GGA-PBE gives ZrTiN2 [R-3m] a cell volume (hexagonal axes) of 130.4 Å³, a number of formula units Z of 3 and a volume per atom of 10.87 Å³.

r2SCAN+rVV10 gives Hg₄NaSbSe₃ [P4̄3m, No. 215] a volume of the conventional unit cell (Z = 1) of 261.4 Å³ and a volume per atom of 29.04 Å³.

DFT-LDA gives NaCl-type BrK a unit cell volume of 258.5 Å³, a number of formula units Z of 4 and a volume per atom of 32.31 Å³.

r²SCAN gives TiVMo2O6 [R3] a unit cell volume (hexagonal axes, 30 atoms) of 324.3 Å³.